First-principles data

| formula | space group | theory | result |
|---|---|---|---|
| ScInGeSiO7 | P1 | DFT-PBEsol | volume of the unit cell 134.6 Å³; number of atoms in the cell 11; volume per atom 12.24 Å³ |
| BaLaTe2 | P4/mmm, #123 | DFT-r2SCAN | cell volume 153.3 Å³; number of atoms in the cell 4 |
| GeHfO8SiSn | C2, #5 | DFT-PBEsol | cell volume (Z = 2) 240.4 Å³ |
| CrLiTe2 | R-3m, #166 | DFT-r2SCAN | volume of the conventional unit cell (hexagonal axes) 351.2 Å³; number of atoms in the cell 12 |
| H2LaNPd | P4/mmm, #123 | DFT-r2SCAN | unit cell volume (Z = 1) 58.20 Å³; volume per atom 11.64 Å³ |
| AlGa2O6Sc | R3, #146 | DFT-PBEsol | cell volume (hexagonal axes, 30 atoms) 295.6 Å³ |
| PbSi7 | P3m1 | GFN1-xTB (tight binding) | cell volume V 193.1 Å³; number of formula units Z 1 |
| GaLiMo2O8 | P-1, #2 | DFT-r2SCAN | unit cell volume 312.4 Å³; number of formula units Z 2 |
| ZrPd2Zn2 | C2/m | DFT-r2SCAN | unit cell volume 156.7 Å³; number of formula units Z 2 |
| B2CaH6 | R-3, #148 | DFT-r2SCAN | cell volume (hexagonal axes) 221.7 Å³; number of atoms in the cell 27; volume per atom 8.210 Å³ |
| B3CrNi | Cmcm, #63 | DFT-PBE | volume of the unit cell (Z = 4) 156.6 Å³; volume per atom 7.830 Å³ |
| AsCaRb | P4/nmm, #129 | DFT-PBEsol | unit cell volume 204.2 Å³; number of atoms in the cell 6 |